Within DFT-r2SCAN, Ca₂PdBN₂ in P4/mmm, #123 is found to have a total magnetization of 0.00 μB per formula unit.

Nowotny phase Mo₅Si₃C was studied in DFT-r2SCAN, where its total magnetization equals 0.00 μB per formula unit.

SrSnS₂ in P3₁, #144 was studied in r2SCAN+rVV10, where its total magnetization equals 0.00 μB per formula unit.

ScHf₂Sn in P4/mmm, #123 was studied in DFT-r2SCAN, where its total magnetization equals 0.00 μB per formula unit.

Within r2SCAN+rVV10, Ag₁₄Te in P4/nmm, #129 is found to have a total magnetization of 0.00 μB per formula unit.

Within DFT-HSE06, Ca₃V₂O₇ in I4/mmm, #139 (remark: another spin order may be lower) is found to have a total magnetization of 2.00 μB per formula unit.

BaFeO(BO₃) in P-6, #174 was studied in DFT-r2SCAN, where its total magnetization equals 0.00 μB per formula unit.

Within r2SCAN+rVV10, Ba₃LaP₃ in R3c, #161 is found to have a total magnetization of 0.00 μB per formula unit.

Within DFT-PBE, Nb₃Mn₄RuC₂ in P4/mbm, #127 is found to have a total magnetization of 0.03 μB per formula unit.

Within DFT-r2SCAN, LiO2 in P4/mbm is found to have a total magnetization of 0.00 μB per formula unit.

Within r2SCAN+U, Fe₈Ge₃O₁₆ in Cm, #8 is found to have a total magnetization of 8.00 μB per formula unit.

Within DFT-r2SCAN, Gd3Bi in Pm-3m is found to have a total magnetization of 24.81 μB per formula unit.

Within DFT-r2SCAN, ScGaO in Pc, #7 is found to have a total magnetization of 0.00 μB per formula unit.

TiCo₂In in Fm-3m, #225 was studied in DFT-PBEsol (remark: other calculations of this phase find no net moment), where its total magnetization equals 1.03 μB per formula unit.

YCoSb₂ in P4/nmm, #129 was studied in DFT-r2SCAN, where its total magnetization equals 0.00 μB per formula unit.

KMn₃CuP₃ in Pmm2, #25 was studied in DFT-r2SCAN (remark: the magnetic order is undecided), where its total magnetization equals 4.06 μB per formula unit.

Be₂AlPN₄ in Pmn2₁, #31 was studied in DFT-r2SCAN, where its total magnetization equals 0.00 μB per formula unit.

InAlSn₃N₄ in P1, #1 was studied in r2SCAN+rVV10, where its total magnetization equals 0.00 μB per formula unit.

MnCu₄ZnInGa in P4/mmm, #123 was studied in TM (remark: another spin order may be lower), where its total magnetization equals 3.49 μB per formula unit.

Within DFT-r2SCAN, V₃Se₄ in C2/m, #12 is found to have a total magnetization of 0.00 μB per formula unit.

Within r2SCAN+rVV10, Sr₂C₃ in C2/m, #12 is found to have a total magnetization of 0.00 μB per formula unit.

Tl₂Lu₃AsTe₄ in R-3m, #166 was studied in r2SCAN+rVV10, where its total magnetization equals 0.00 μB per formula unit.

Cu₂NCl in P3m1, #156 was studied in AM05 (remark: another spin order may be lower), where its total magnetization equals 0.73 μB per formula unit.

Within DFT-r2SCAN, Cr3B4 in Immm is found to have a total magnetization of 0.00 μB per formula unit.